Simulation summary

Calculations on a freestanding sheet of GeSeTe (space group P3m1) (3L) with r2SCAN+D3(BJ) yield a cleavage energy Ecl of 0.36 J/m2.

With MACE-MPA-0+D3(BJ) (machine-learned potential), we obtain for a sheet of Hf3PtS8 (space group P2/m) (1 layer) a cleavage energy Ecl of 0.47 J/m2.

Calculations on a freestanding sheet of ordered WSe₀.₅Te₁.₅ (space group P2/m) (layer number N = 1) with r2SCAN+rVV10 yield a cleavage energy Ecl of 0.37 J/m2.

Calculations on a freestanding sheet of TaCoTe₅ (space group Cmcm) (layer number N = 1) with rVV10 yield a cleavage energy Ecl of 0.50 J/m2.